Calculated properties

formula & symmetry & functional & lead of the best altermagnetic order over the best other [meV per magnetic atom] & mean altermagnetic splitting [eV] & largest altermagnetic splitting [eV] \\
\hline
Mn2FeCl6 (manganese iron chloride) & P42/mnm & PBE+U & 5.7 & 0.058 & 0.30 \\